Computed values

With PBEsol+SOC, we obtain for Fe1 Hf2 Li1 O6 (#146) (remark: another spin order may be lower) a total spin moment of 4.99 μB per formula unit.